Computed values

[PBE0] α-quartz GeO₂ in P3₁21, Si incorporated on the Ge sublattice complexed with a vacant Ge site (remark: Si_Ge–v_Ge(0) has rearranged away from the named sites; the host may rearrange around Si_Ge–v_Ge(0); the host may rearrange around Si_Ge–v_Ge(-2); Si_Ge–v_Ge can rearrange into a lower defect): transition level above valence band (0/-2) = 4.16 eV
[r2SCAN with HSE06 band edges] monoclinic Li₄O₅Se in C2/c, C incorporated on the O sublattice, site (0.09, 0.18, 0.93), multiplicity 8, Wyckoff letter f (remark: further charges may be stable): transition level above valence band (+2/+1) = 0.99 eV, transition level below conduction band (+2/+1) = 3.81 eV, transition level above valence band (+1/0) = 2.72 eV, transition level below conduction band (+1/0) = 2.09 eV
[r2SCAN] monoclinic HfO₂, N incorporated on the O sublattice complexed with Si incorporated on the Hf sublattice (remark: some electrons of N_O–Si_Hf(-2) may be the host's own): transition level above valence band (-1/-2) = 4.55 eV
[r2SCAN with HSE06 band edges] cubic CaO₄Sc₂ in Fd3̄m, Li incorporated on the Ca sublattice: transition level above valence band (0/-1) = 1.05 eV, transition level below conduction band (0/-1) = 4.52 eV
[DD-RSH-CAM] tetragonal BeHg₄Se₅ in I4̄, Se-on-Hg antisite (remark: further charges may be stable): transition level above valence band (+2/+1) = 0.24 eV, transition level below conduction band (+2/+1) = 0.53 eV, transition level above valence band (+1/0) = 0.29 eV, transition level below conduction band (+1/0) = 0.48 eV
[HSE06] BaMgAsF in P4/nmm, Mg vacancy: transition level above valence band (0/-2) = 0.55 eV, transition level below conduction band (0/-2) = 1.65 eV
[r2SCAN with HSE06 band edges] tetragonal PtRuSn₂Ta₂ in I4̄2d, vacant Sn site (remark: further charges may be stable): transition level above valence band (-2/-3) = 1.24 eV, transition level below conduction band (-2/-3) = 0.21 eV
[r2SCAN with HSE06 band edges] monoclinic Al₂As₃Ga in Cc, interstitial Al (remark: further charges may be stable): transition level above valence band (+1/0) = 2.04 eV, transition level below conduction band (+1/0) = 0.04 eV